First-principles data

Hf5Pt2In4 (space group Pnma), (001) surface
functional: r²SCAN
E_surf: 1.57 J m⁻²

VMo5Rh6 (space group No. 71)
functional: r²SCAN
heat of formation: -0.22 eV atom⁻¹

ScSi on Si(111), with segregated Mo
functional: r²SCAN with HSE06 band edges
remark: this method failed its lab check
Schottky barrier to the conduction band: 0.41 eV
Schottky barrier to the valence band: 0.71 eV

Rb3NaCa2F9 (space group No. 164)
functional: r²SCAN
d_NN(Ca–F): 2.21 Å
d_NN(Na–F): 2.23 Å
d_NN(Rb–F): 3.06 Å

CaIrAl6 (space group No. 123)
functional: r²SCAN
plasma frequency ω_p: 5.24 eV
root-mean-square Fermi velocity: 7.88 ×10⁵ m/s
ρ_0 × λ: 14.7 ×10⁻¹⁶ Ω m²
smallest intraband plasma frequency: 4.40 eV
ħω_p (max): 5.62 eV
ρλ along the most favorable axis: 12.7 ×10⁻¹⁶ Ω m²

F-43m gallium nitride (100)/F-43m silicon carbide (100) stack, coincidence cell 2
functional: r²SCAN+rVV10
shortest cross-interface distance d_min: 1.83 Å

F-43m zinc telluride (110) on top of I-42d copper indium telluride (110)
functional: r²SCAN+rVV10 with HSE06 band edges
valence band step from CuInTe2 to ZnTe: -0.37 eV

InAl3Sb4 (space group P-43m), interstitial Sb
functional: r²SCAN+rVV10 with HSE06 band edges
number of unpaired electrons (q = +1): 0.00
number of unpaired electrons (q = 0): 1
number of unpaired electrons (q = -1): 0.00